Computed values

rhombohedral In$_2$Cu$_2$Pd$_3$ [R$\bar{3}$m], -1% equibiaxial strain in (0001)
functional: SevenNet-0 (machine-learned potential)
E(ε) − E(0): 2.268 meV/atom
⟨σ$_∥$⟩ (tension positive): -2.243 GPa